Calculated properties

formula; space group; case; method; remark; result
Ac2TlK3O6; C2/m; -; r2SCAN shifted to the HSE06 gap; -; "long-wavelength refractive index 1.93; electronic part of the relative permittivity (ε_el) 3.74; real part of the complex refractive index at 589 nm 2.00; double refraction at long wavelengths 0.103; Δn at 589 nm 0.124; constringence 16"
PbAgPr; P6_3mc; holes in the valence band; r2SCAN with spin–orbit coupling; The undoped crystal's own electrons and holes change the coefficient by 10 μV/K or more up to 10²⁰ per cm³ at 300 K, up to 10²⁰ at 600 K and up to 10²⁰ at 900 K, and the second set's often at heavier doping and lower temperature too. Those values, of which some even have their sign reversed, hang on the overlap, and on giving electrons and holes the same relaxation time. r2SCAN can close a real gap. In the DFT code and without spin-orbit coupling, HSE06 gives these bands no gap; "S at carrier concentration 1e+18 cm⁻³ and T = 300 K -23 μV K⁻¹; S at carrier concentration 1e+19 cm⁻³ and T = 300 K -23 μV K⁻¹; S at carrier concentration 1e+20 cm⁻³ and T = 300 K -20 μV K⁻¹; S at carrier concentration 1e+21 cm⁻³ and T = 300 K 14 μV K⁻¹"
Mo3NbTa; R3m; -; MACE-MPA-0 (machine-learned potential); -; E_f -0.14 eV per atom
amorphous Ni55Co34Ta11; -; -; r2SCAN; "a learned potential made the glass; some cells are partly ordered"; mass density ρ_m 10.4 g/cc